When Ba3Ag2Au (Cmmm) is calculated with r2SCAN, the nearest neighbours (Ba–Au) is 3.44 Å and the nearest neighbours (Ba–Ag) is 3.48 Å.
We ran r2SCAN on Mg14CrSb (P-6m2) and found that its nearest neighbours (Mg–Cr) is 3.09 Å, its nearest neighbours (Mg–Mg) is 3.10 Å and its nearest neighbours (Mg–Sb) is 3.16 Å.
When eulytite-type Bi4Ge3O12 is calculated with r2SCAN, the nearest neighbours (Ge–O) is 1.75 Å and the nearest neighbours (Bi–O) is 2.18 Å.
We ran r²SCAN+U on CrRuO4 (I41md) and found that its nearest neighbours (Ru–O) is 1.91 Å and its nearest neighbours (Cr–O) is 1.93 Å.
We ran r2SCAN on MgZn3S4 (I-42m) and found that its nearest neighbours (Zn–S) is 2.34 Å and its nearest neighbours (Mg–S) is 2.43 Å.
When YbNiAl (P-62m) is calculated with r2SCAN, the nearest neighbours (Ni–Al) is 2.53 Å and the nearest neighbours (Yb–Ni) is 2.83 Å.
When BaCuMnSe3 (P2_1/m) is calculated with r2SCAN, the nearest neighbours (Cu–Se) is 2.44 Å, the nearest neighbours (Mn–Se) is 2.53 Å and the nearest neighbours (Ba–Se) is 3.27 Å.
When CsNa2TiCl6 (P1) is calculated with r²SCAN+U+rVV10, the nearest neighbours (Ti–Cl) is 2.44 Å, the nearest neighbours (Na–Cl) is 2.71 Å and the nearest neighbours (Cs–Cl) is 3.27 Å.
When C10H18Cl4CuN4 (P-1) is calculated with r²SCAN+rVV10, the nearest neighbours (N–H) is 1.02 Å, the nearest neighbours (H–C) is 1.07 Å, the nearest neighbours (N–C) is 1.34 Å, the nearest neighbours (H–Cl) is 2.14 Å and the nearest neighbours (Cu–Cl) is 2.23 Å.
We ran r2SCAN on NiIr3 (Imm2) and found that its nearest neighbours (Ir–Ir) is 2.64 Å and its nearest neighbours (Ni–Ir) is 2.65 Å.
When ScNi2B4 (Immm) is calculated with r2SCAN, the nearest neighbours (B–B) is 1.76 Å, the nearest neighbours (Ni–B) is 2.02 Å and the nearest neighbours (Sc–B) is 2.41 Å.
We ran r²SCAN+U on Sr2Cr3O8 (P-1) and found that its nearest neighbours (Cr–O) is 1.80 Å and its nearest neighbours (Sr–O) is 2.41 Å.